hexagonal TiCrAs2 (space group P-6m2); DFT (PBEsol); total magnetic moment: 0.00 μB/formula unit
tetragonal Fe2CoB (space group I-4); DFT (r2SCAN); total magnetic moment: 6.35 μB/formula unit
tetragonal BaVO2H (space group P4/mmm); LAK; total magnetic moment: 0.00 μB/formula unit
hexagonal YRu3B2 (space group P6/mmm); DFT (PBE); total magnetic moment: 0.00 μB/formula unit